First-principles data

Formula	Symmetry	Method	Result
orthorhombic tin silicide Sn3Si7	Imm2	GGA-PBEsol	cell volume V 477.9 Å³; number of formula units Z 2
orthorhombic intermetallic ScCo6Zn6	Immm	r²SCAN	cell volume V (26 atoms) 341.9 Å³
rhombohedral ordered NiSn0.875Si0.125B2O6	R-3	r2SCAN+U	cell volume V (hexagonal axes, 240 atoms) 2232 Å³; volume per atom 9.300 Å³
TiNb2Ga3	Cmmm	r²SCAN	cell volume V (Z = 2) 192.1 Å³